Simulation summary

r2SCAN+rVV10 with HSE06 band edges predicts that Pnma SrZrO3(001) on I-42d CuInSe2(110) has a valence band lineup (film measured from the substrate) of -2.55 eV and a conduction band lineup (film measured from the substrate) of 2.01 eV.

HSE06 with spin–orbit coupling predicts that hole carriers in ordered Mg0.5Zn0.5O in Pmc21, no. 26 has a (S²σ/τ)_max at T = 300 K of 18 ×10¹⁰ W/(m K² s), a (S²σ/τ)_max at T = 600 K of 38 ×10¹⁰ W/(m K² s) and a (S²σ/τ)_max at T = 900 K of 52 ×10¹⁰ W/(m K² s).